{"formula": "CoSbSe", "sg": "P213, #198", "xc": "r²SCAN", "net moment [μB/formula unit]": 0.00}
{"formula": "CaMn2P2", "sg": "P-3m1", "xc": "HSE06", "remark": "other calculations of this phase find no net moment", "net moment [μB/formula unit]": 6.10}
{"formula": "K2Ag3BH4", "sg": "P-3, #147", "xc": "r2SCAN+rVV10", "net moment [μB/formula unit]": 0.00}
{"formula": "Li4InSbO6", "sg": "C2, #5", "xc": "r²SCAN", "net moment [μB/formula unit]": 0.00}
{"formula": "intermetallic CrCu2Pd", "sg": "Fm-3m, #225", "xc": "r²SCAN", "remark": "not the ground state", "net moment [μB/formula unit]": 4.38}
{"formula": "lanthanum telluride (La2Te)", "sg": "I4/mmm, #139", "xc": "r2SCAN+rVV10", "net moment [μB/formula unit]": 0.00}
{"formula": "Ca3RuInP4", "sg": "C2/m", "xc": "r²SCAN", "net moment [μB/formula unit]": 0.00}
{"formula": "intermetallic VCo4Be3", "sg": "Im-3m, #229", "xc": "r²SCAN", "net moment [μB/formula unit]": 0.00}
{"formula": "thallium silver oxide (TlAg3O3)", "sg": "R-3c, #167", "xc": "r²SCAN", "net moment [μB/formula unit]": 0.00}
{"formula": "intermetallic Mn4Fe8CoNi", "sg": "C2, #5", "xc": "r²SCAN", "remark": "another spin order may be lower", "net moment [μB/formula unit]": 39.51}
{"formula": "Th2ONTe2", "sg": "Immm, #71", "xc": "optB86b-vdW", "net moment [μB/formula unit]": 0.00}
{"formula": "Ba16Zr3Ti12WO48", "sg": "R3m, #160", "xc": "r²SCAN", "remark": "the magnetic order is undecided", "net moment [μB/formula unit]": 1.99}
{"formula": "Hf2SnGeTe2", "sg": "P-4m2, #115", "xc": "r2SCAN+rVV10", "net moment [μB/formula unit]": 0.00}
{"formula": "iridium zinc aluminum silicide (Ir12Zn7Al4Si)", "sg": "P-3m1, #164", "xc": "r²SCAN", "net moment [μB/formula unit]": 0.00}
{"formula": "Li2Se2 (dilithium diselenide)", "sg": "R-3m, #166", "xc": "r2SCAN+D4", "net moment [μB/formula unit]": 0.00}
{"formula": "silver iron oxide (Ag3FeO4)", "sg": "I-42m, #121", "xc": "r2SCAN+U", "net moment [μB/formula unit]": 3.00}